Simulation summary

At the PBE+D3(BJ) level, hexagonal AlGaN2 [#187] shows a cell volume of 60.40 Å³, a number of formula units Z of 1 and a volume per atom of 15.10 Å³.